First-principles data

compound & space group & experiment & theory & result \\
\hline
La3Co3Cu & Cmcm & - & r²SCAN & E$_{hull}$ 82 meV per atom; cohesive energy 4.28 eV atom⁻¹; N(E$_{F}$) 0.60 per eV per atom; unenhanced Sommerfeld coefficient γ 9.87 mJ/(mol K²); density ρ 7.46 g cm⁻³ \\
tetragonal Ge2 Sb2 Ti1 Zr1 & P4mm, No. 99 & - & r²SCAN & E$_{hull}$ 16 meV per atom; cohesive energy 4.41 eV atom⁻¹; N(E$_{F}$) 0.37 per eV per atom; unenhanced Sommerfeld coefficient γ 5.16 mJ/(mol K²); density ρ 7.30 g cm⁻³; ΔE$_{f}$ with SOC -0.539 eV atom⁻¹ \\
rhombohedral B6 Co2 Y5 & R$\bar{3}$m, No. 166 & - & r²SCAN & E$_{hull}$ 0.0 meV per atom; cohesive energy 5.69 eV atom⁻¹; N(E$_{F}$) 0.35 per eV per atom; unenhanced Sommerfeld coefficient γ 10.8 mJ/(mol K²); density ρ 5.31 g cm⁻³ \\
rhombohedral Li2 Rh1 Si2 & R$\bar{3}$m, No. 166 & - & r²SCAN & E$_{hull}$ 18 meV per atom; cohesive energy 4.13 eV atom⁻¹; N(E$_{F}$) 0.23 per eV per atom; unenhanced Sommerfeld coefficient γ 2.70 mJ/(mol K²); density ρ 4.63 g cm⁻³ \\
Co6(P3O10)(P2O7)2 & P21/m & - & r²SCAN+U & E$_{hull}$ 11 meV per atom; N(E$_{F}$) 0.16 per eV per atom; unenhanced Sommerfeld coefficient γ 14.1 mJ/(mol K²); density ρ 3.74 g cm⁻³ \\
Hf3C2S & P63/mmc & - & r²SCAN & E$_{hull}$ 0.0 meV per atom; cohesive energy 7.57 eV atom⁻¹; N(E$_{F}$) 0.15 per eV per atom; unenhanced Sommerfeld coefficient γ 2.10 mJ/(mol K²); density ρ 11.61 g cm⁻³; ΔE$_{f}$ with SOC -1.360 eV atom⁻¹ \\
Nb2VSi2 & P4/mbm & - & r²SCAN & E$_{hull}$ 27 meV per atom; cohesive energy 6.05 eV atom⁻¹; N(E$_{F}$) 0.40 per eV per atom; unenhanced Sommerfeld coefficient γ 4.75 mJ/(mol K²); density ρ 6.47 g cm⁻³ \\
orthorhombic H4 Lu1 Ru1 & Ama2, No. 40 & - & r²SCAN & E$_{hull}$ 0.0 meV per atom; cohesive energy 3.84 eV atom⁻¹; N(E$_{F}$) 0.10 per eV per atom; unenhanced Sommerfeld coefficient γ 1.44 mJ/(mol K²); density ρ 9.14 g cm⁻³ \\
rhombohedral Ni4 P2 Sr1 & R$\bar{3}$m, No. 166 & - & r²SCAN & E$_{hull}$ 69 meV per atom; cohesive energy 4.52 eV atom⁻¹; N(E$_{F}$) 0.55 per eV per atom; unenhanced Sommerfeld coefficient γ 9.10 mJ/(mol K²); density ρ 6.33 g cm⁻³ \\
rhombohedral Fe17 Th2 & R$\bar{3}$m, No. 166 & - & r²SCAN & E$_{hull}$ 13 meV per atom; cohesive energy 4.79 eV atom⁻¹; N(E$_{F}$) 0.63 per eV per atom; unenhanced Sommerfeld coefficient γ 28.1 mJ/(mol K²); density ρ 8.75 g cm⁻³; ΔE$_{f}$ with SOC 0.003 eV atom⁻¹ \\
tetragonal Al2 Nb1 Rh1 & P4/mmm, No. 123 & - & r²SCAN & E$_{hull}$ 35 meV per atom; cohesive energy 5.53 eV atom⁻¹; N(E$_{F}$) 0.35 per eV per atom; unenhanced Sommerfeld coefficient γ 3.28 mJ/(mol K²); density ρ 6.95 g cm⁻³ \\
monoclinic Ir1 La4 Pt1 & C2/c, No. 15 & - & r²SCAN & E$_{hull}$ 45 meV per atom; cohesive energy 5.51 eV atom⁻¹; N(E$_{F}$) 1.00 per eV per atom; unenhanced Sommerfeld coefficient γ 14.22 mJ/(mol K²); density ρ 8.15 g cm⁻³; ΔE$_{f}$ with SOC -0.738 eV atom⁻¹ \\
orthorhombic Co1 Ni2 Pd3 & Pmmn, No. 59 & - & r²SCAN & E$_{hull}$ 91 meV per atom; cohesive energy 4.32 eV atom⁻¹; N(E$_{F}$) 0.68 per eV per atom; unenhanced Sommerfeld coefficient γ 9.60 mJ/(mol K²); density ρ 10.41 g cm⁻³ \\
monoclinic Ba1 Pt2 Sn2 & C2/m, No. 12 & - & r²SCAN & E$_{hull}$ 50 meV per atom; cohesive energy 4.80 eV atom⁻¹; N(E$_{F}$) 0.35 per eV per atom; unenhanced Sommerfeld coefficient γ 4.10 mJ/(mol K²); density ρ 9.93 g cm⁻³; ΔE$_{f}$ with SOC -0.788 eV atom⁻¹ \\
monoclinic Mn3 Pd7 & C2/m, No. 12 & - & r²SCAN & E$_{hull}$ 8 meV per atom; cohesive energy 4.25 eV atom⁻¹; N(E$_{F}$) 0.51 per eV per atom; unenhanced Sommerfeld coefficient γ 12.1 mJ/(mol K²); density ρ 10.17 g cm⁻³ \\
tetragonal Ag1 Al1 Ba1 Ge2 & I$\bar{4}$m2, No. 119 & - & r²SCAN & E$_{hull}$ 57 meV per atom; cohesive energy 3.63 eV atom⁻¹; N(E$_{F}$) 0.21 per eV per atom; unenhanced Sommerfeld coefficient γ 2.50 mJ/(mol K²); density ρ 6.11 g cm⁻³ \\
monoclinic Cu1 O6 Ru2 & C2, No. 5 & - & r²SCAN+U & E$_{hull}$ 23 meV per atom; N(E$_{F}$) 0.16 per eV per atom; unenhanced Sommerfeld coefficient γ 3.42 mJ/(mol K²); density ρ 6.62 g cm⁻³ \\
Hf2FePt & P4/mmm & - & r²SCAN & E$_{hull}$ 86 meV per atom; cohesive energy 6.40 eV atom⁻¹; N(E$_{F}$) 0.58 per eV per atom; unenhanced Sommerfeld coefficient γ 5.48 mJ/(mol K²); density ρ 14.8 g cm⁻³; ΔE$_{f}$ with SOC -0.633 eV atom⁻¹ \\
monoclinic Ga2 O1 Sr8 & C2/m, No. 12 & - & r²SCAN+rVV10 & E$_{hull}$ 95 meV per atom; cohesive energy 2.87 eV atom⁻¹; N(E$_{F}$) 0.49 per eV per atom; unenhanced Sommerfeld coefficient γ 12.8 mJ/(mol K²); density ρ 3.32 g cm⁻³ \\
monoclinic Au2 Pt1 Sn8 & C2/m, No. 12 & - & r²SCAN & E$_{hull}$ 62 meV per atom; cohesive energy 3.62 eV atom⁻¹; N(E$_{F}$) 0.40 per eV per atom; unenhanced Sommerfeld coefficient γ 10.3 mJ/(mol K²); density ρ 9.22 g cm⁻³; ΔE$_{f}$ with SOC -0.112 eV atom⁻¹ \\
Y2NiSb2 & P63/mmc & - & r²SCAN & E$_{hull}$ 60 meV per atom; cohesive energy 4.69 eV atom⁻¹; N(E$_{F}$) 0.20 per eV per atom; unenhanced Sommerfeld coefficient γ 2.35 mJ/(mol K²); density ρ 6.52 g cm⁻³; ΔE$_{f}$ with SOC -1.093 eV atom⁻¹ \\
Ca2Ir4ZnAs3 & P-4m2 & - & r²SCAN & E$_{hull}$ 33 meV per atom; cohesive energy 4.93 eV atom⁻¹; N(E$_{F}$) 0.46 per eV per atom; unenhanced Sommerfeld coefficient γ 10.9 mJ/(mol K²); density ρ 10.69 g cm⁻³; ΔE$_{f}$ with SOC -0.636 eV atom⁻¹ \\
NbMn4Al & F-43m & - & r²SCAN & E$_{hull}$ 86 meV per atom; cohesive energy 3.89 eV atom⁻¹; N(E$_{F}$) 0.81 per eV per atom; unenhanced Sommerfeld coefficient γ 11.46 mJ/(mol K²); density ρ 6.99 g cm⁻³ \\
hexagonal Bi1 Mg14 Si1 & P$\bar{6}$m2, No. 187 & - & r²SCAN & E$_{hull}$ 101 meV per atom; cohesive energy 1.92 eV atom⁻¹; N(E$_{F}$) 0.37 per eV per atom; unenhanced Sommerfeld coefficient γ 14.1 mJ/(mol K²); density ρ 2.70 g cm⁻³; ΔE$_{f}$ with SOC 0.017 eV atom⁻¹ \\
monoclinic Ag2 As1 Cu2 O6 & C2/m, No. 12 & - & r²SCAN & E$_{hull}$ 43 meV per atom; cohesive energy 3.79 eV atom⁻¹; N(E$_{F}$) 0.19 per eV per atom; unenhanced Sommerfeld coefficient γ 4.8 mJ/(mol K²); density ρ 6.26 g cm⁻³ \\
cubic Al2 Pt1 Ru1 & Fm$\bar{3}$m, No. 225 & - & r²SCAN & E$_{hull}$ 36 meV per atom; cohesive energy 5.76 eV atom⁻¹; N(E$_{F}$) 0.26 per eV per atom; unenhanced Sommerfeld coefficient γ 2.40 mJ/(mol K²); density ρ 10.73 g cm⁻³; ΔE$_{f}$ with SOC -0.961 eV atom⁻¹ \\
tetragonal FeAl (iron monoaluminide) & P4/mmm, No. 123 & FeAl (Pm-3m): density = 5.56 g/cm³ & r²SCAN & E$_{hull}$ 45 meV per atom; cohesive energy 4.33 eV atom⁻¹; N(E$_{F}$) 0.50 per eV per atom; unenhanced Sommerfeld coefficient γ 2.36 mJ/(mol K²); density ρ 5.45 g cm⁻³ \\
filled skutterudite BaIr$_{4}$As$_{12}$ & - & - & r²SCAN & E$_{hull}$ 71 meV per atom; cohesive energy 4.36 eV atom⁻¹; N(E$_{F}$) 0.55 per eV per atom; unenhanced Sommerfeld coefficient γ 22.1 mJ/(mol K²); density ρ 9.28 g cm⁻³; ΔE$_{f}$ with SOC -0.530 eV atom⁻¹ \\
Sr3Mg4Au4 & Immm & - & r²SCAN & E$_{hull}$ 3 meV per atom; cohesive energy 3.00 eV atom⁻¹; N(E$_{F}$) 0.42 per eV per atom; unenhanced Sommerfeld coefficient γ 11.0 mJ/(mol K²); density ρ 6.93 g cm⁻³; ΔE$_{f}$ with SOC -0.655 eV atom⁻¹ \\
orthorhombic Ag5 Au1 Mg6 & Cmmm, No. 65 & - & r²SCAN & E$_{hull}$ 0.0 meV per atom; cohesive energy 2.62 eV atom⁻¹; N(E$_{F}$) 0.26 per eV per atom; unenhanced Sommerfeld coefficient γ 7.4 mJ/(mol K²); density ρ 6.81 g cm⁻³; ΔE$_{f}$ with SOC -0.289 eV atom⁻¹ \\
La4Rh6O19 & I23 & - & r²SCAN & E$_{hull}$ 10 meV per atom; cohesive energy 5.44 eV atom⁻¹; N(E$_{F}$) 0.28 per eV per atom; unenhanced Sommerfeld coefficient γ 19.4 mJ/(mol K²); density ρ 6.80 g cm⁻³ \\
triclinic Ta1 W1 & P$\bar{1}$, No. 2 & - & r²SCAN & E$_{hull}$ 37 meV per atom; cohesive energy 8.03 eV atom⁻¹; N(E$_{F}$) 0.75 per eV per atom; unenhanced Sommerfeld coefficient γ 3.54 mJ/(mol K²); density ρ 18.01 g cm⁻³; ΔE$_{f}$ with SOC -0.067 eV atom⁻¹ \\